[LDA] rock-salt ZnTe: cell volume V = 178.6 Å³, number of atoms in the cell = 8
[PBEsol] cubic Ni2Bi in Fd-3m, cubic: cell volume V = 363.8 Å³, number of formula units Z = 8
[PBEsol] cubic Pb2ScNbO6: cell volume V (Z = 4) = 529.7 Å³, volume per atom = 13.24 Å³
[PET-OMat-S (machine-learned potential)] Cs2CaZn2Te4 in C2/m: cell volume V = 670.7 Å³, number of atoms in the cell = 18, volume per atom = 37.26 Å³
[LDA] RhSn2 in Fm-3m: cell volume V (Z = 4) = 246.2 Å³
[PBE] tetragonal LaSn in I4/mmm, tetragonal: cell volume V (Z = 8) = 480.8 Å³
[r2SCAN] orthorhombic DyFe6Ga6 in Immm, orthorhombic: cell volume V (26 atoms) = 368.2 Å³
[HSE06] D019 WCo3 (remark: doubtful): cell volume V = 92.38 Å³, number of atoms in the cell = 8, volume per atom = 11.55 Å³